Computed values

Calculations on Na$_3$Li(SO$_4$)$_2$·6H$_2$O (#161) with r²SCAN+D4 yield a volume of the conventional unit cell (hexagonal axes) of 1797 Å³ and a number of formula units Z of 6.

With r2SCAN, we obtain for CaPt2O4 (P42/mmc) a volume of the conventional unit cell of 184.7 Å³ and a number of atoms in the cell of 14.

Calculations on Ga2Al2P3As (P3m1) with PET-OMat-S (machine-learned potential) yield a volume of the conventional unit cell (8 atoms) of 172.3 Å³ and a volume per atom of 21.54 Å³.

Calculations on Co2CrBr6 (Pnnm) with r²SCAN+U+rVV10 yield a volume of the conventional unit cell of 440.8 Å³ and a number of formula units Z of 2.

Calculations on niobium dicarbide (#191) with PBE yield a volume of the conventional unit cell (Z = 1) of 26.97 Å³ and a volume per atom of 8.990 Å³.

Calculations on YCoGaTe5 (P1) with r²SCAN+rVV10 yield a volume of the conventional unit cell (Z = 4) of 967.7 Å³ and a volume per atom of 30.24 Å³.

With PBE+U, we obtain for Rb$_3$Co$_2$F$_7$ (#42) a volume of the conventional unit cell of 785.8 Å³, a number of atoms in the cell of 48 and a volume per atom of 16.37 Å³.

Calculations on Sb$_4$Te$_2$Se (#166) with r2SCAN yield a volume of the conventional unit cell (hexagonal axes) of 1360 Å³ and a number of formula units Z of 6.

Calculations on Mg2Pd5Si3 (Cmc21) with r2SCAN yield a volume of the conventional unit cell of 606.8 Å³ and a number of atoms in the cell of 40.

With r2SCAN, we obtain for Fe2RuHg (P42/mcm) a volume of the conventional unit cell (16 atoms) of 235.7 Å³.

Calculations on RbCaSbBr6 (P312) with AM05 yield a volume of the conventional unit cell of 357.3 Å³ and a number of formula units Z of 1.

Calculations on In$_4$Al$_2$Sb$_3$As$_3$ (#115) with GAM yield a volume of the conventional unit cell (Z = 1) of 384.8 Å³.